Q: What does r2SCANh give for CuB₂PS₂ (space group I4̄m2)?
A: The conventional cell volume is 160.3 Å³ and the number of atoms in the cell is 12.

Task: estimate the PBE0 result for K₈Li₈Pb₇AlF₄₈ (space group C2).
Answer: conventional cell volume 2382 Å³ and number of formula units Z 2

Task: estimate the PBEsol+D3 result for Al4PAs3 (space group Pm).
Answer: conventional cell volume 178.3 Å³ and number of formula units Z 1

Q: What does DFT (r2SCAN) give for NbRhGe (space group F4̄3m)?
A: The conventional cell volume (Z = 4) is 209.5 Å³.